DFT results

We ran r2SCAN + SOC on electrons in rock-salt ZnO (Fm-3m) and found that its peak thermoelectric power factor per relaxation time at 300 K is 1.9 ×10¹⁰ W/(m K² s), its peak thermoelectric power factor per relaxation time at 600 K is 5.3 ×10¹⁰ W/(m K² s) and its peak thermoelectric power factor per relaxation time at 900 K is 9.6 ×10¹⁰ W/(m K² s).
When CB electrons in rock-salt BaS is calculated with r2SCAN + SOC, the peak thermoelectric power factor per relaxation time at 300 K is 11 ×10¹⁰ W/(m K² s), the peak thermoelectric power factor per relaxation time at 600 K is 29 ×10¹⁰ W/(m K² s) and the peak thermoelectric power factor per relaxation time at 900 K is 54 ×10¹⁰ W/(m K² s).
We ran r2SCAN + SOC on electrons in Ba3B6O11F2 (P21) and found that its peak thermoelectric power factor per relaxation time at 300 K is 3.2 ×10¹⁰ W/(m K² s), its peak thermoelectric power factor per relaxation time at 600 K is 7.5 ×10¹⁰ W/(m K² s) and its peak thermoelectric power factor per relaxation time at 900 K is 11 ×10¹⁰ W/(m K² s).
When CB electrons in InO$_{6}$Sr$_{2}$Ta (No. 12) is calculated with HSE06 + SOC, the (PF/τ)_max (300 K, abs(S) ≥ 100 μV/K) is 3.1 ×10¹⁰ W/(m K² s) and the (PF/τ)_max (600 K, abs(S) ≥ 100 μV/K) is 10 ×10¹⁰ W/(m K² s).
When holes in LaP2 (Cc) is calculated with r2SCAN + SOC (remark: The undoped crystal's own electrons and holes change the coefficient by 10 μV/K or more up to 10¹⁸ per cm³ at 600 K and up to 10¹⁹ at 900 K, and the second set's often at heavier doping and lower temperature too. Those values, of which some even have their sign reversed, hang on the gap, and on giving electrons and holes the same relaxation time. r2SCAN usually makes a gap too narrow. HSE06 gives these bands a gap of 1.02 eV), the peak thermoelectric power factor per relaxation time at 300 K is 2.8 ×10¹⁰ W/(m K² s), the peak thermoelectric power factor per relaxation time at 600 K is 5.2 ×10¹⁰ W/(m K² s) and the peak thermoelectric power factor per relaxation time at 900 K is 6.7 ×10¹⁰ W/(m K² s).
When CB electrons in orthorhombic antiperovskite Ba$_{3}$GeO is calculated with r2SCAN + SOC (remark: The undoped crystal's own electrons and holes change the coefficient by 10 μV/K or more up to 10¹⁸ per cm³ at 600 K and up to 10¹⁹ at 900 K, and the second set's often at heavier doping and lower temperature too. Those values hang on the gap, and on giving electrons and holes the same relaxation time. r2SCAN usually makes a gap too narrow. HSE06 gives these bands a gap of 0.57 eV), the peak thermoelectric power factor per relaxation time at 300 K is 5.5 ×10¹⁰ W/(m K² s), the peak thermoelectric power factor per relaxation time at 600 K is 18 ×10¹⁰ W/(m K² s) and the peak thermoelectric power factor per relaxation time at 900 K is 31 ×10¹⁰ W/(m K² s).
When CB electrons in wurtzite BeSe (No. 186) is calculated with r2SCAN + SOC, the (PF/τ)_max (300 K, abs(S) ≥ 100 μV/K) is 48 ×10¹⁰ W/(m K² s).
We ran HSE06 + SOC on free holes in Ba$_{3}$O$_{7}$Sn$_{2}$ (No. 65) and found that its peak thermoelectric power factor per relaxation time at 300 K is 12 ×10¹⁰ W/(m K² s), its peak thermoelectric power factor per relaxation time at 600 K is 29 ×10¹⁰ W/(m K² s) and its peak thermoelectric power factor per relaxation time at 900 K is 36 ×10¹⁰ W/(m K² s).
We ran HSE06 + SOC on free holes in Ag$_{3}$NbS$_{4}$ (No. 215) and found that its peak thermoelectric power factor per relaxation time at 300 K is 17 ×10¹⁰ W/(m K² s), its peak thermoelectric power factor per relaxation time at 600 K is 42 ×10¹⁰ W/(m K² s) and its peak thermoelectric power factor per relaxation time at 900 K is 61 ×10¹⁰ W/(m K² s).
We ran HSE06 + SOC on electrons in Ca3LaRhO6 (R-3c) and found that its peak thermoelectric power factor per relaxation time at 300 K is 26 ×10¹⁰ W/(m K² s), its peak thermoelectric power factor per relaxation time at 600 K is 35 ×10¹⁰ W/(m K² s) and its peak thermoelectric power factor per relaxation time at 900 K is 37 ×10¹⁰ W/(m K² s).
We ran HSE06 + SOC on electrons in Li2BeH4 (P21/c) and found that its peak thermoelectric power factor per relaxation time at 300 K is 3.7 ×10¹⁰ W/(m K² s), its peak thermoelectric power factor per relaxation time at 600 K is 10 ×10¹⁰ W/(m K² s) and its peak thermoelectric power factor per relaxation time at 900 K is 16 ×10¹⁰ W/(m K² s).
When electrons in Mg4TeSe2S (P-4m2) is calculated with HSE06 + SOC, the peak thermoelectric power factor per relaxation time at 300 K is 1.9 ×10¹⁰ W/(m K² s) and the peak thermoelectric power factor per relaxation time at 900 K is 15 ×10¹⁰ W/(m K² s).
We ran HSE06 + SOC on CB electrons in hexagonal elpasolite AlCs$_{2}$F$_{6}$Na and found that its peak thermoelectric power factor per relaxation time at 300 K is 2.8 ×10¹⁰ W/(m K² s), its peak thermoelectric power factor per relaxation time at 600 K is 7.8 ×10¹⁰ W/(m K² s) and its peak thermoelectric power factor per relaxation time at 900 K is 14 ×10¹⁰ W/(m K² s).
We ran r2SCAN + SOC on electrons in SbSiTe3 (R-3) (remark: The undoped crystal's own electrons and holes change the coefficient by 10 μV/K or more up to 10¹⁸ per cm³ at 600 K and up to 10¹⁹ at 900 K, and the second set's often at heavier doping and lower temperature too. Those values hang on the gap, and on giving electrons and holes the same relaxation time. r2SCAN usually makes a gap too narrow. HSE06 gives these bands a gap of 0.66 eV) and found that its (PF/τ)_max (300 K, abs(S) ≥ 100 μV/K) is 2.1 ×10¹⁰ W/(m K² s).
When electrons in ZnC8O4F4·4H2O (P-1) is calculated with HSE06 + SOC (remark: The electrons are so heavy that they may hop rather than move in bands, which the calculation assumes), the peak thermoelectric power factor per relaxation time at 300 K is 4.4 ×10¹⁰ W/(m K² s), the peak thermoelectric power factor per relaxation time at 600 K is 3.4 ×10¹⁰ W/(m K² s) and the peak thermoelectric power factor per relaxation time at 900 K is 2.5 ×10¹⁰ W/(m K² s).
When CB electrons in K$_{4}$P$_{2}$Zn (No. 166) is calculated with r2SCAN + SOC, the peak thermoelectric power factor per relaxation time at 300 K is 2.3 ×10¹⁰ W/(m K² s), the peak thermoelectric power factor per relaxation time at 600 K is 6.2 ×10¹⁰ W/(m K² s) and the peak thermoelectric power factor per relaxation time at 900 K is 16 ×10¹⁰ W/(m K² s).
When free holes in ordered Ba$_{0.5}$Sr$_{0.25}$Ca$_{0.25}$Se (No. 10) is calculated with HSE06 + SOC, the peak thermoelectric power factor per relaxation time at 300 K is 6.7 ×10¹⁰ W/(m K² s), the peak thermoelectric power factor per relaxation time at 600 K is 20 ×10¹⁰ W/(m K² s) and the peak thermoelectric power factor per relaxation time at 900 K is 35 ×10¹⁰ W/(m K² s).
When CB electrons in Ag$_{2}$BGaS$_{4}$ (No. 82) is calculated with r2SCAN + SOC, the peak thermoelectric power factor per relaxation time at 300 K is 1.9 ×10¹⁰ W/(m K² s), the peak thermoelectric power factor per relaxation time at 600 K is 6.1 ×10¹⁰ W/(m K² s) and the peak thermoelectric power factor per relaxation time at 900 K is 17 ×10¹⁰ W/(m K² s).
When electrons in MgAl2Te4 (I-4) is calculated with r2SCAN + SOC, the peak thermoelectric power factor per relaxation time at 300 K is 13 ×10¹⁰ W/(m K² s), the peak thermoelectric power factor per relaxation time at 600 K is 45 ×10¹⁰ W/(m K² s) and the peak thermoelectric power factor per relaxation time at 900 K is 81 ×10¹⁰ W/(m K² s).
When free holes in BaCd$_{2}$Ge$_{2}$ (No. 139) is calculated with r2SCAN + SOC (remark: The undoped crystal's own electrons and holes change the coefficient by 10 μV/K or more up to 10²¹ per cm³ at 300 K, up to 10²¹ at 600 K and up to 10²¹ at 900 K, and the second set's often at heavier doping and lower temperature too. Those values, of which some even have their sign reversed, hang on the overlap, and on giving electrons and holes the same relaxation time. r2SCAN can close a real gap), the peak thermoelectric power factor per relaxation time at 300 K is 1.9 ×10¹⁰ W/(m K² s), the peak thermoelectric power factor per relaxation time at 600 K is 2.2 ×10¹⁰ W/(m K² s) and the peak thermoelectric power factor per relaxation time at 900 K is 1.4 ×10¹⁰ W/(m K² s).
We ran HSE06 + SOC on electrons in BaGe4O9 (P321) and found that its peak thermoelectric power factor per relaxation time at 300 K is 2.6 ×10¹⁰ W/(m K² s), its peak thermoelectric power factor per relaxation time at 600 K is 6.9 ×10¹⁰ W/(m K² s) and its peak thermoelectric power factor per relaxation time at 900 K is 13 ×10¹⁰ W/(m K² s).
We ran HSE06 + SOC on CB electrons in AgO$_{4}$PZn (No. 14) and found that its peak thermoelectric power factor per relaxation time at 300 K is 2.9 ×10¹⁰ W/(m K² s), its peak thermoelectric power factor per relaxation time at 600 K is 8.1 ×10¹⁰ W/(m K² s) and its peak thermoelectric power factor per relaxation time at 900 K is 15 ×10¹⁰ W/(m K² s).
We ran r2SCAN + SOC on CB electrons in AlCuHg$_{2}$Te$_{4}$ (No. 31) (remark: The undoped crystal's own electrons and holes change the coefficient by 10 μV/K or more up to 10¹⁸ per cm³ at 900 K, and the second set's often at heavier doping and lower temperature too. Those values hang on the gap, and on giving electrons and holes the same relaxation time. r2SCAN usually makes a gap too narrow. HSE06 gives these bands a gap of 0.80 eV) and found that its peak thermoelectric power factor per relaxation time at 600 K is 17 ×10¹⁰ W/(m K² s) and its peak thermoelectric power factor per relaxation time at 900 K is 29 ×10¹⁰ W/(m K² s).
We ran r2SCAN + SOC on electrons in Al(IO3)3 (P63) and found that its peak thermoelectric power factor per relaxation time at 300 K is 5.4 ×10¹⁰ W/(m K² s), its peak thermoelectric power factor per relaxation time at 600 K is 8.3 ×10¹⁰ W/(m K² s) and its peak thermoelectric power factor per relaxation time at 900 K is 9.5 ×10¹⁰ W/(m K² s).
We ran HSE06 + SOC on CB electrons in Al$_{6}$MoO$_{16}$Sr$_{4}$ (No. 119) (remark: The electrons are so heavy that they may hop rather than move in bands, which the calculation assumes) and found that its peak thermoelectric power factor per relaxation time at 300 K is 5.0 ×10¹⁰ W/(m K² s), its peak thermoelectric power factor per relaxation time at 600 K is 4.3 ×10¹⁰ W/(m K² s) and its peak thermoelectric power factor per relaxation time at 900 K is 3.7 ×10¹⁰ W/(m K² s).
We ran HSE06 + SOC on CB electrons in BiNbO$_{4}$ (No. 2) and found that its peak thermoelectric power factor per relaxation time at 300 K is 13 ×10¹⁰ W/(m K² s), its peak thermoelectric power factor per relaxation time at 600 K is 17 ×10¹⁰ W/(m K² s) and its peak thermoelectric power factor per relaxation time at 900 K is 19 ×10¹⁰ W/(m K² s).
When free holes in ScSrTe$_{4}$Y (No. 10) is calculated with r2SCAN + SOC (remark: The undoped crystal's own electrons and holes change the coefficient by 10 μV/K or more up to 10¹⁸ per cm³ at 600 K and up to 10¹⁹ at 900 K, and the second set's often at heavier doping and lower temperature too. Those values hang on the gap, and on giving electrons and holes the same relaxation time. r2SCAN usually makes a gap too narrow. HSE06 gives these bands a gap of 0.73 eV), the (PF/τ)_max (300 K, abs(S) ≥ 100 μV/K) is 2.7 ×10¹⁰ W/(m K² s) and the (PF/τ)_max (600 K, abs(S) ≥ 100 μV/K) is 9.3 ×10¹⁰ W/(m K² s).
We ran HSE06 + SOC on free holes in Cu$_{2}$S$_{3}$Sr$_{2}$ (No. 12) and found that its peak thermoelectric power factor per relaxation time at 300 K is 15 ×10¹⁰ W/(m K² s), its peak thermoelectric power factor per relaxation time at 600 K is 36 ×10¹⁰ W/(m K² s) and its peak thermoelectric power factor per relaxation time at 900 K is 52 ×10¹⁰ W/(m K² s).
We ran r2SCAN + SOC on CB electrons in baddeleyite-type NNbO and found that its peak thermoelectric power factor per relaxation time at 300 K is 16 ×10¹⁰ W/(m K² s), its peak thermoelectric power factor per relaxation time at 600 K is 38 ×10¹⁰ W/(m K² s) and its peak thermoelectric power factor per relaxation time at 900 K is 51 ×10¹⁰ W/(m K² s).
We ran r2SCAN + SOC on holes in CuGaTeSe (Cc) (remark: The undoped crystal's own electrons and holes change the coefficient by 10 μV/K or more up to 10¹⁹ per cm³ at 900 K, and the second set's often at heavier doping and lower temperature too. Those values hang on the gap, and on giving electrons and holes the same relaxation time. r2SCAN usually makes a gap too narrow. HSE06 gives these bands a gap of 1.26 eV) and found that its (PF/τ)_max (300 K, abs(S) ≥ 100 μV/K) is 6.0 ×10¹⁰ W/(m K² s) and its (PF/τ)_max (600 K, abs(S) ≥ 100 μV/K) is 27 ×10¹⁰ W/(m K² s).
We ran HSE06 + SOC on electrons in HgBeTe2 (Cm) and found that its peak thermoelectric power factor per relaxation time at 300 K is 13 ×10¹⁰ W/(m K² s), its peak thermoelectric power factor per relaxation time at 600 K is 39 ×10¹⁰ W/(m K² s) and its peak thermoelectric power factor per relaxation time at 900 K is 67 ×10¹⁰ W/(m K² s).
We ran r2SCAN + SOC on CB electrons in NaO$_{2}$Tl (No. 166) (remark: The undoped crystal's own electrons and holes change the coefficient by 10 μV/K or more up to 10¹⁸ per cm³ at 900 K, and the second set's often at heavier doping and lower temperature too. Those values hang on the gap, and on giving electrons and holes the same relaxation time. r2SCAN usually makes a gap too narrow. HSE06 gives these bands a gap of 1.80 eV) and found that its peak thermoelectric power factor per relaxation time at 300 K is 2.1 ×10¹⁰ W/(m K² s), its peak thermoelectric power factor per relaxation time at 600 K is 5.7 ×10¹⁰ W/(m K² s) and its peak thermoelectric power factor per relaxation time at 900 K is 10 ×10¹⁰ W/(m K² s).